[BEEF-vdW] KLaCl₄ (potassium lanthanum chloride) (space group P4/mmm, no. 123): single-crystal elastic constant C33 = 41.08 GPa, single-crystal elastic constant C44 = 7.59 GPa, Poisson's ratio (Voigt–Reuss–Hill average) = 0.303, polycrystalline P-wave velocity = 3.928 km/s, vt (polycrystal) = 2.088 km/s, elastic Debye temperature θD = 222.7 K
[r2SCAN+rVV10 shifted to the HSE06 gap] AlSe (aluminum selenide) (space group R3m, no. 160): theoretical E_onset − Eg = 1.21 eV, direct optical absorption onset E_onset at 10 μm⁻¹ = 3.33 eV, 589 nm absorption coefficient due to k-conserving transitions = 0.00 per μm, theoretical maximum power conversion efficiency of a 0.5 μm thick solar cell from direct absorption = 2.4 %
[r2SCAN+SOC] MgInF₅ (magnesium indium fluoride) (space group C2/c, no. 15), conduction-band electrons: thermopower S with 1e+18 carriers/cm³ at 600 K = -513 uV/K, thermopower S with 1e+19 carriers/cm³ at 600 K = -317 uV/K, thermopower S with 1e+20 carriers/cm³ at 600 K = -139 uV/K
[DFT-r2SCAN] IrSi₃As₂ (space group P1, no. 1) (remark: signs depend on the cell's orientation): Pockels coefficient r33 = 3.24 pm/V, Pockels coefficient r31 = 1.54 pm/V, Pockels coefficient r53 = 1.41 pm/V, Pockels coefficient r21 = 0.48 pm/V, Pockels coefficient r11 = 0.38 pm/V, Pockels coefficient r23 = 0.36 pm/V